Simulation summary

Within r²SCAN+rVV10, monoclinic AlInSe2 in Cm is found to have a conventional cell volume of 425.8 Å³ and a number of formula units Z of 4.